Simulation summary

Q: What does PBEsol give for Fe₂Si₈As₃P₅ [P1, triclinic] (P1 order with 53% unlike pairs)?
A: The energy relative to the P1 ordering with 58% unlike pairs is -3.553 meV atom⁻¹.